orthorhombic CsSrCl3 [Pnma, #62], wavelength: 589 by HSE06 with independent particles, at long wavelengths → long-wave refractive index by independent particles on HSE06's bands 1.60, long-wave birefringence by independent particles on HSE06's bands 0.002
rhombohedral CoBO3 [R-3c, #167], wavelength: 193 by HSE06 with independent particles, at long wavelengths → long-wave refractive index by independent particles on HSE06's bands 2.13, long-wave birefringence by independent particles on HSE06's bands 0.079